1. ZrI₂, neutral vacant iodine site (site 1 of 2) in a sheet, 36 atoms per supercell: DFT (r2SCAN) E_vac − E_VBM 3.99 eV
2. NbN in I41md, (001) surface, ending in N over Nb, from the bulk band edges: hybrid DFT (HSE06) E_vac − E_VBM 5.56 eV
3. InSb₂S₄Cl(001) surface in C2/m, S-terminated, with In beneath, from the bulk band edges: r2SCAN+rVV10 E_vac − E_VBM 6.32 eV
4. SnPbSSe(112̄0) surface in R3m, t_film = 6.3 Å: DFT (r2SCAN) (remark: doubtful: the cells may differ in a second way, such as a distortion that only some of them made, so their differences needn't come from the stated change) E_vac − E_VBM 4.46 eV
5. ScSbTe₃(001) surface in Pnma: r2SCAN+rVV10 E_vac − E_VBM 5.12 eV
6. BeGeAsP(010) surface in Cc, BeP-terminated, with GeAs beneath, from the bulk band edges: hybrid DFT (HSE06) E_vac − E_VBM 5.55 eV
7. MgSb₂S₄(001) surface in Pnma: r2SCAN+rVV10 E_vac − E_VBM 6.12 eV
8. chalcopyrite GaAgSe₂(101) surface in I4̄2d, Se-terminated, with Ga beneath, from the bulk band edges: hybrid DFT (HSE06) E_vac − E_VBM 6.08 eV
9. huntite-type YGa₃B₄O₁₂(112̄3) surface, terminated by O (out of BO), with half a layer of B, Y, half a layer of O, O, O, half a layer of Ga, BO, 2 O, half a layer of O and Ga beneath, from the bulk band edges: DFT (r2SCAN) E_vac − E_VBM 7.40 eV
10. HgAg₂GeSSe₃(010) surface in Cm, t_film = 16.6 Å: DFT-LDA E_vac − E_VBM 5.93 eV
11. Al₂S₃(101̄1) surface in R3̄c, S-terminated, with Al, S and Al beneath, from the bulk band edges: hybrid DFT (HSE06) E_vac − E_VBM 7.59 eV
12. TaCs₃O₄(100) surface in I4̄2m, t_film = 9.2 Å: r2SCAN+D3(BJ)-ATM E_vac − E_VBM 4.61 eV
13. V₂Ba₂O₇(100) surface in P1̄, terminated by half a layer of O, with O beneath, from the bulk band edges: hybrid DFT (HSE06) E_vac − E_VBM 8.12 eV
14. La2Cu2O5 in Pbam, (110) surface, ending in half a plane of O over La, from the bulk band edges: hybrid DFT (HSE06) E_vac − E_VBM 4.61 eV
15. SnP₄O₁₁(010) surface in Cmce, Sn-terminated, with 2 O beneath, from the bulk band edges: DFT (r2SCAN) E_vac − E_VBM 7.07 eV
16. SmK₃As₂S₈(111̄) surface in C2/c, terminated by half a layer of K, with half a layer of K, half a layer of K and 3 S beneath, from the bulk band edges: r2SCAN+rVV10 (remark: 4f levels left out) E_vac − E_VBM 4.52 eV
17. ReTl₂Br₆ in C2/m, freestanding sheet, 2 monolayers: DFT-LDA (remark: not the ground state) E_vac − E_VBM 5.65 eV
18. rhombohedral Al₄C₃(0001) surface in R3̄m: r2SCAN+rVV10 E_vac − E_VBM 4.17 eV
19. Ga₇BN₈(021) surface in Cm, N-terminated, with Ga₄N₃ beneath, from the bulk band edges: DFT (r2SCAN) E_vac − E_VBM 5.18 eV
20. AgO in P21/c, (10-1) surface, ending in O over 2 Ag, from the bulk band edges: DFT (r2SCAN) E_vac − E_VBM 5.69 eV
21. ZnCdS₂(010) surface in Pmc2₁, t_film = 13.8 Å: DFT (PBEsol) E_vac − E_VBM 5.85 eV
22. CuLaSrSe₃(010) surface in Cmcm, terminated by half a layer of Sr, with 2 Se beneath, from the bulk band edges: r2SCAN+rVV10 E_vac − E_VBM 3.47 eV
23. BaTeS₃(001) surface in Pnma, t_film = 22.0 Å: SG4 E_vac − E_VBM 4.74 eV
24. beta2-ThNa₂F₆(101̄0) surface, t_film = 5.2 Å: DFT (r2SCAN) E_vac − E_VBM 8.01 eV
25. In₂Se₅(101) surface in I4/m, Se-terminated, with In, Se and Se beneath, from the bulk band edges: r2SCAN+rVV10 E_vac − E_VBM 5.86 eV
26. AlInAs₂(120) surface in Pna2₁: r2SCAN+rVV10 E_vac − E_VBM 5.39 eV
27. AlInCl₆ in C2, freestanding sheet, 4 monolayers: rVV10 E_vac − E_VBM 7.93 eV
28. PtSm₂BaO₅(100) surface in P4/mbm, Sm-terminated, with 2 O beneath, from the bulk band edges: hybrid DFT (HSE06) (remark: The ionisation energy lies outside the usual range, so it may be wrong; 4f levels left out) E_vac − E_VBM 2.04 eV
29. PdCa₂O₄(010) surface in Pbam, Ca-terminated, with O beneath, from the bulk band edges: hybrid DFT (HSE06) E_vac − E_VBM 5.55 eV
30. rock-salt NdN(210) surface, NdN-terminated, with NdN beneath, from the bulk band edges: hybrid DFT (HSE06) (remark: 4f levels left out) E_vac − E_VBM 3.42 eV
31. Cd4ZnS5 in R3m, (11-20) surface, ending in Cd4ZnS5 over Cd4ZnS5, from the bulk band edges: DFT (r2SCAN) E_vac − E_VBM 6.14 eV
32. ZnBaGeSe₄(110) surface in Ama2, terminated by 2 Se, with BaZnGe beneath, from the bulk band edges: r2SCAN+rVV10 E_vac − E_VBM 6.07 eV